Computed values

Formula & Symmetry & Theory & Remark & Result \\
\hline
PtIn & Pm-3m & r²SCAN-L & - & cell volume V 36.21 Å³; number of atoms in the cell 2; volume per atom 18.11 Å³ \\
NbTe & P63/mmc & HISS & - & cell volume V (4 atoms) 83.71 Å³; volume per atom 20.93 Å³ \\
tetragonal Ni$_6$TiGe & P4/mmm, no. 123 & BLYP & - & cell volume V (Z = 1) 97.62 Å³ \\
RhPt & R-3m & r2SCAN meta-GGA & - & cell volume V (hexagonal axes, Z = 6) 174.4 Å³ \\
hexagonal FeHf$_2$P$_2$ & P6$_3$/mmc, no. 194 & r2SCAN meta-GGA & - & cell volume V 155.8 Å³; number of atoms in the cell 10; volume per atom 15.58 Å³ \\
orthorhombic MgSrPF & Pnma, no. 62 & r2SCAN meta-GGA & - & cell volume V (16 atoms) 335.8 Å³; volume per atom 20.99 Å³ \\
PdGe & P213 & DFT (PBEsol) & - & cell volume V 123.1 Å³; number of atoms in the cell 8 \\
monoclinic ZrYBa$_2$O$_6$ & C2/m, no. 12 & DFT (PBEsol) & - & cell volume V (Z = 2) 310.2 Å³; volume per atom 15.51 Å³ \\
trigonal WVS2Se2 & P-3m1 & DFT-LDA & doubtful & cell volume V (12 atoms) 213.8 Å³; volume per atom 17.82 Å³ \\
tetragonal AgLiH$_2$ & I4$_1$/amd, no. 141 & PET-MAD-S 1.6 (machine-learned potential) & doubtful: it relaxed to a cell whose proportions differ from the given one's by over 8% & cell volume V 151.9 Å³; number of atoms in the cell 16 \\
orthorhombic TiZrSrBaO$_6$ & Pmmm, no. 47 & SevenNet-0 (machine-learned potential) & - & cell volume V (10 atoms) 138.9 Å³; volume per atom 13.89 Å³ \\
CoNi2CuAl4 & Pmmm & DFT (PBEsol) & - & cell volume V 95.47 Å³; number of atoms in the cell 8 \\
monoclinic GaNaK$_2$I$_4$ & P2/m, no. 10 & PET-OMat-S (machine-learned potential) & - & cell volume V 328.6 Å³; number of atoms in the cell 8 \\
monoclinic Ti$_2$Mg$_4$SiGeN$_8$ & Pm, no. 6 & PET-OMat-S+D3(BJ) (machine-learned potential) & - & cell volume V (16 atoms) 187.8 Å³ \\
tetragonal Mn$_3$NbTiHf & I4/mmm, no. 139 & r2SCAN meta-GGA & doubtful & cell volume V (24 atoms) 354.7 Å³; volume per atom 14.78 Å³ \\
cubic NiTaSi & F-43m, no. 216 & revPBE & - & cell volume V (Z = 4) 184.6 Å³ \\
indium antimonide & - & r²SCAN+D4 & - & cell volume V 278.4 Å³; number of formula units Z 4 \\
triclinic WIn$_2$Al$_4$O$_{12}$ & P1, no. 1 & MACE-MPA-0+D3(BJ) (machine-learned potential) & - & cell volume V 197.8 Å³; number of formula units Z 1; volume per atom 10.41 Å³ \\
BaZrP2 & R-3m & PET-OMat-S (machine-learned potential) & - & cell volume V (hexagonal axes, Z = 3) 301.3 Å³ \\
monoclinic TcB3O8 & P21 & r²SCAN+rVV10 & - & cell volume V (24 atoms) 290.9 Å³ \\
tetragonal AlZr$_2$ & I4/mcm, no. 140 & AM05 & - & cell volume V 245.0 Å³; number of atoms in the cell 12; volume per atom 20.42 Å³ \\
orthorhombic GaZn$_2$LaGe & Imm2, no. 44 & r2SCAN meta-GGA & - & cell volume V 196.1 Å³; number of formula units Z 2 \\
Y9C & R-3m & r2SCAN meta-GGA & - & cell volume V (hexagonal axes, Z = 6) 1831 Å³; volume per atom 30.51 Å³ \\
β-WB & Cmcm & DFT (PBEsol) & - & cell volume V (Z = 4) 82.28 Å³ \\
hexagonal Nb$_2$SeS & P-6m2, no. 187 & DFT (PBEsol) & - & cell volume V 64.68 Å³; number of formula units Z 1 \\
orthorhombic chromium antimonate & Cmmm, no. 65 & SCAN & - & cell volume V 129.0 Å³; number of atoms in the cell 12; volume per atom 10.75 Å³ \\
TiVMoN3 & P3m1 & DFT (PBE) & - & cell volume V 56.89 Å³; number of atoms in the cell 6 \\
monoclinic WNa$_4$Se$_4$S & P2$_1$, no. 4 & r2SCAN meta-GGA & - & cell volume V (Z = 8) 2306 Å³ \\
rhombohedral Cu$_5$Co$_2$ & R-3m, no. 166 & MEAM (force field) & - & cell volume V (hexagonal axes, 21 atoms) 243.7 Å³ \\
orthorhombic Al$_3$Ni$_5$ & Cmmm, no. 65 & r2SCAN meta-GGA & - & cell volume V 181.4 Å³; number of atoms in the cell 16 \\
Mg2HfZrO6 & P4/mmm & DFT (PBEsol) & - & cell volume V 133.3 Å³; number of atoms in the cell 10 \\
monoclinic thallium(I) telluride & C2/c, no. 15 & HSE06+D3 & - & cell volume V 4113 Å³; number of atoms in the cell 132 \\